DFT results

| compound | symmetry | theory | conventional cell volume (Z = 4) [Å³] |
|---|---|---|---|
| BaAl2Ge2 | Fmmm | optB88-vdW | 478.4 |